* C₁₄H₁₀N₂NiO₄S₄ (P-1): HSE06 calculated least direct gap 1.85 eV, calculated band gap with spin-orbit coupling 1.83 eV
* sodium lanthanum yttrium oxide (Na₂LaYO₄) (P2/m): HSE06 calculated least direct gap 5.65 eV, calculated band gap with spin-orbit coupling 5.27 eV
* ZnCoFe4O8 (R3m): r2SCAN+U calculated least direct gap 1.67 eV
* C5H9NO6P2S (P-1): r2SCAN+rVV10 calculated least direct gap 4.03 eV
* PdK₂Po₂ (Immm): r2SCAN+rVV10 calculated least direct gap 0.99 eV, calculated band gap with spin-orbit coupling 0.00 eV
* lithium manganese fluoride (Li₂Mn₃F₈) (P-1): HSE06 calculated least direct gap 5.35 eV
* Sr2PbO4-type cadmium stannate: GW (G0W0@r2SCAN) calculated least direct gap 2.20 eV, quasiparticle weight at valence top 0.76, quasiparticle weight at conduction bottom 0.83, calculated least direct gap with spin-orbit coupling 2.20 eV
* LaScB₂O₆ (R-3): HSE06 calculated least direct gap 6.66 eV, calculated band gap with spin-orbit coupling 6.65 eV, density 4.24 g/cm³, energy above competing phases 12 meV/atom
* HgCu₂SiTe₃S (Cm): r2SCAN+rVV10 calculated least direct gap 0.36 eV, calculated band gap with spin-orbit coupling 0.16 eV
* ilmenite-type MnMgO₃: HSE06 calculated least direct gap 3.95 eV
* cobalt indium zirconium sulfide (CoInZrS₃) (Cmcm): HSE06 calculated least direct gap 1.22 eV
* AcScGa2O6 (R-3): r²SCAN calculated least direct gap 3.90 eV, calculated band gap with spin-orbit coupling 3.82 eV
* Li₂KAsS₄ (I-42m): HSE06 calculated least direct gap 2.96 eV, calculated band gap with spin-orbit coupling 2.95 eV
* CdZnPdF6 (P-31c): HSE06 calculated least direct gap 4.20 eV
* SnAl₂Ga₃KP₆ (R3m): HSE06 calculated least direct gap 1.13 eV, density 3.45 g/cm³, energy above competing phases 47 meV/atom
* AmBi₂O₄At (P4/mmm): HSE06 calculated least direct gap 1.51 eV
* nickel platinum oxide (NiPtO₃) (R3c): HSE06 calculated least direct gap 2.64 eV
* Al₂PuCmO₆ (Cm): HSE06 calculated least direct gap 3.12 eV
* GaGeCN (P3m1): HSE06 calculated least direct gap 3.09 eV, calculated band gap with spin-orbit coupling 3.07 eV, density 6.01 g/cm³, energy above competing phases 218 meV/atom
* MgV2O4 (I41/a): HSE06 calculated least direct gap 2.97 eV
* Sr3Ni2O6 (R-3c): HSE06 calculated least direct gap 2.97 eV
* gallium chromium oxide (GaCrO₃) (C2/c): r2SCAN+U calculated least direct gap 3.20 eV
* NaCeZrS4 (Imma): HSE06 calculated least direct gap 1.85 eV
* Cs₂PtI₆O₁₈ (R-3): HSE06 calculated least direct gap 4.04 eV, calculated band gap with spin-orbit coupling 3.86 eV, calculated least direct gap with spin-orbit coupling 3.96 eV